DFT results

Calculations on Li substituting for Sr in barite-type strontium sulfate with r²SCAN with HSE06 band edges (remark: further charges may be stable) yield a (0/-1) thermodynamic transition level above the valence band edge of 1.65 eV and a (0/-1) thermodynamic transition level below the conduction band edge of 6.44 eV. Calculations on S substituting for F in triclinic Sn(PF<sub>6</sub>)F in P1 (Wyck. 1a, frac. coords. 0.03 0.95 0.43) with HSE06 hybrid DFT (remark: further charges may be stable) yield a (0/-1) thermodynamic transition level above the valence band edge of 2.35 eV and a (0/-1) thermodynamic transition level below the conduction band edge of 3.90 eV. Calculations on a missing Cu atom in tetragonal CuHg<sub>2</sub>AlSe<sub>4</sub> in I-4 with HSE06 hybrid DFT yield a (0/-1) thermodynamic transition level above the valence band edge of 0.02 eV and a (0/-1) thermodynamic transition level below the conduction band edge of 0.85 eV. Calculations on a missing La atom in rhombohedral LaMg<sub>3</sub>Bi<sub>3</sub> in R-3 with r²SCAN+rVV10 with HSE06 band edges yield a (0/-1) thermodynamic transition level above the valence band edge of 0.01 eV, a (0/-1) thermodynamic transition level below the conduction band edge of 1.03 eV, a (-1/-2) thermodynamic transition level above the valence band edge of 0.05 eV, a (-1/-2) thermodynamic transition level below the conduction band edge of 1.00 eV, a (-2/-3) thermodynamic transition level above the valence band edge of 0.11 eV and a (-2/-3) thermodynamic transition level below the conduction band edge of 0.93 eV. Calculations on Pd on Si's site in diamond cubic Si in Fd-3m with r²SCAN with HSE06 band edges (remark: further charges may be stable) yield a (0/-1) thermodynamic transition level above the valence band edge of 1.05 eV and a (0/-1) thermodynamic transition level below the conduction band edge of 0.09 eV. Experiment gives Si (Fd-3m) a defect level above the valence band of 0.34 eV (for Pd, acceptor, atomic configuration uncertain, Hall effect or DLTS) and a defect level below the conduction band of 0.22 eV (single crystal, for Pd, acceptor, substitutional). With r²SCAN with HSE06 band edges, we obtain for H at an interstitial site in 2H-copper scandium oxide a (+1/0) thermodynamic transition level above the valence band edge of 1.24 eV, a (+1/0) thermodynamic transition level below the conduction band edge of 2.43 eV, a (0/-1) thermodynamic transition level above the valence band edge of 2.08 eV and a (0/-1) thermodynamic transition level below the conduction band edge of 1.59 eV. With r²SCAN with HSE06 band edges, we obtain for F on S's site in BiRhS in P213 (remark: further charges may be stable) a (+1/0) thermodynamic transition level above the valence band edge of 0.93 eV and a (+1/0) thermodynamic transition level below the conduction band edge of 0.01 eV. Calculations on N substituting for O in monoclinic Nb<sub>2</sub>O<sub>2</sub>(Se<sub>2</sub>O<sub>5</sub>)(SeO<sub>3</sub>)<sub>2</sub> in Pc (Wyck. 2a, frac. coords. 0.18 0.01 0.05) with r²SCAN with HSE06 band edges yield a (+3/+2) thermodynamic transition level above the valence band edge of 0.77 eV and a (+3/+2) thermodynamic transition level below the conduction band edge of 2.95 eV. Calculations on Mg substituting for In in tetragonal AgIn<sub>3</sub>P<sub>2</sub>Se<sub>2</sub> in P-4m2 (2f site at (0.5, 0.5, 0.26)) with HSE06 hybrid DFT yield a (0/-1) thermodynamic transition level above the valence band edge of 0.07 eV and a (0/-1) thermodynamic transition level below the conduction band edge of 0.88 eV. Calculations on a defect pair of a missing O atom and Ti substituting for Mg in MgO (magnesium oxide) with HSE06 hybrid DFT yield a (+3/+2) thermodynamic transition level above the valence band edge of 2.51 eV, a (+3/+2) thermodynamic transition level below the conduction band edge of 4.04 eV, a (+2/+1) thermodynamic transition level above the valence band edge of 3.16 eV, a (+2/+1) thermodynamic transition level below the conduction band edge of 3.38 eV, a (+1/0) thermodynamic transition level above the valence band edge of 4.61 eV and a (+1/0) thermodynamic transition level below the conduction band edge of 1.93 eV. With HSE06 hybrid DFT, we obtain for an Au self-interstitial in tetragonal SrAu<sub>2</sub>S<sub>2</sub> in I4<sub>1</sub>/amd a (-2/-3) thermodynamic transition level above the valence band edge of 2.41 eV and a (-2/-3) thermodynamic transition level below the conduction band edge of 0.01 eV. Calculations on Sb on Zn's site in ZnInGaO4 in R3m with r²SCAN with HSE06 band edges (remark: further charges may be stable) yield a (+3/+1) thermodynamic transition level above the valence band edge of 2.21 eV and a (+3/+1) thermodynamic transition level below the conduction band edge of 0.80 eV. Calculations on a defect pair of a missing Zr atom and Ge substituting for Zr in m-zirconia with HSE06 hybrid DFT (remark: Ge_Zr–v_Zr(-4) may not be converged; Ge_Zr–v_Zr(-6) may not be converged) yield a (-4/-6) thermodynamic transition level above the valence band edge of 4.36 eV and a (-4/-6) thermodynamic transition level below the conduction band edge of 0.85 eV. With r²SCAN with HSE06 band edges, we obtain for N substituting for As in orthorhombic FeAs<sub>4</sub> in C222<sub>1</sub> (8c lattice site at (0.22, 0.48, 0.7) in reduced coordinates) a (+1/0) thermodynamic transition level above the valence band edge of 0.73 eV, a (+1/0) thermodynamic transition level below the conduction band edge of 0.77 eV, a (0/-1) thermodynamic transition level above the valence band edge of 1.07 eV and a (0/-1) thermodynamic transition level below the conduction band edge of 0.42 eV. Calculations on a missing Sr atom in monoclinic SrSeO<sub>3</sub> (strontium selenite) in P2<sub>1</sub>/c with HSE06 hybrid DFT (remark: further charges may be stable) yield a (+2/0) thermodynamic transition level above the valence band edge of 0.66 eV, a (+2/0) thermodynamic transition level below the conduction band edge of 5.22 eV, a (0/-2) thermodynamic transition level above the valence band edge of 1.07 eV and a (0/-2) thermodynamic transition level below the conduction band edge of 4.82 eV. Calculations on a Li-on-Dy antisite in trigonal Li<sub>3</sub>DySb<sub>2</sub> in P-3m1 with r²SCAN with HSE06 band edges (remark: further charges may be stable; 4f levels left out) yield a (0/-1) thermodynamic transition level above the valence band edge of 0.01 eV, a (0/-1) thermodynamic transition level below the conduction band edge of 0.12 eV, a (-1/-2) thermodynamic transition level above the valence band edge of 0.02 eV and a (-1/-2) thermodynamic transition level below the conduction band edge of 0.10 eV. Calculations on Pm substituting for Cd in chalcopyrite cadmium germanium arsenide with HSE06 hybrid DFT (remark: 4f levels left out) yield a (+1/0) thermodynamic transition level above the valence band edge of 0.52 eV and a (+1/0) thermodynamic transition level below the conduction band edge of 0.00 eV. Calculations on Mg on La's site in La2YRhO6 in P21/c with HSE06 hybrid DFT yield a (0/-1) thermodynamic transition level above the valence band edge of 0.48 eV and a (0/-1) thermodynamic transition level below the conduction band edge of 3.15 eV. Calculations on interstitial Ge in GeSiS4 in I-4 with HSE06 hybrid DFT yield a (+2/0) thermodynamic transition level above the valence band edge of 1.99 eV, a (+2/0) thermodynamic transition level below the conduction band edge of 1.59 eV, a (0/-2) thermodynamic transition level above the valence band edge of 2.81 eV and a (0/-2) thermodynamic transition level below the conduction band edge of 0.76 eV. With DD-RSH-CAM, we obtain for a missing F atom in rhombohedral BaGeF<sub>6</sub> (barium hexafluorogermanate) in R-3m a (+1/0) thermodynamic transition level above the valence band edge of 8.74 eV, a (+1/0) thermodynamic transition level below the conduction band edge of 4.15 eV, a (0/-1) thermodynamic transition level above the valence band edge of 8.96 eV and a (0/-1) thermodynamic transition level below the conduction band edge of 3.93 eV. With HSE06 hybrid DFT, we obtain for Fe substituting for Mg in orthorhombic MgZn<sub>2</sub>S<sub>3</sub> in Imm2 a (+1/0) thermodynamic transition level above the valence band edge of 0.81 eV, a (+1/0) thermodynamic transition level below the conduction band edge of 2.88 eV, a (0/-1) thermodynamic transition level above the valence band edge of 3.55 eV and a (0/-1) thermodynamic transition level below the conduction band edge of 0.14 eV. With r²SCAN+rVV10 with HSE06 band edges, we obtain for Sn vacancy in SnS2 in R-3m (site 6c at 0 0 0.44) a (+1/0) thermodynamic transition level above the valence band edge of 0.95 eV, a (+1/0) thermodynamic transition level below the conduction band edge of 1.32 eV, a (0/-4) thermodynamic transition level above the valence band edge of 2.04 eV and a (0/-4) thermodynamic transition level below the conduction band edge of 0.22 eV. Calculations on interstitial F in HfSiO4 in I41/amd with HSE06 hybrid DFT yield a (+2/+1) thermodynamic transition level above the valence band edge of 0.71 eV, a (+2/+1) thermodynamic transition level below the conduction band edge of 6.53 eV, a (+1/-1) thermodynamic transition level above the valence band edge of 2.18 eV and a (+1/-1) thermodynamic transition level below the conduction band edge of 5.05 eV. With r²SCAN with HSE06 band edges, we obtain for a missing S atom in monoclinic K<sub>3</sub>VO<sub>3</sub>S in P2<sub>1</sub>/m (remark: further charges may be stable) a (+1/0) thermodynamic transition level above the valence band edge of 2.49 eV and a (+1/0) thermodynamic transition level below the conduction band edge of 1.84 eV.